First-principles data

compound; space group; theory; remark; result
RbBa2IO6; R-3; r2SCAN shifted to the HSE06 gap; -; "refractive index at long wavelengths 1.81; electronic permittivity 3.26; refractive index at 589 nm 1.83; birefringence at long wavelengths 0.011; birefringence at 589 nm 0.012; Abbe number 48"
Pt2Pd8Sb; C2/m, no. 12; r2SCAN meta-GGA; -; "reflectance (450 nm) 63 %; reflectance (550 nm) 66 %; reflectance (633 nm) 69 %; reflectance (650 nm) 70 %"
P-3m1 Sb2Te(0001) on Pnma GeS(100); -; r2SCAN+rVV10 with HSE06 band edges; this method failed a lab check: a barrier's change between two metals on one substrate; "electron barrier 0.92 eV; hole barrier 0.77 eV"
C9H10HoNO9; P-1, no. 2; r2SCAN+rVV10; 4f levels left out; "exfoliation energy 43.2 meV/Å²; exfoliation energy 43 meV/atom; layer ionisation energy 4.95 eV; layer electron affinity 1.79 eV"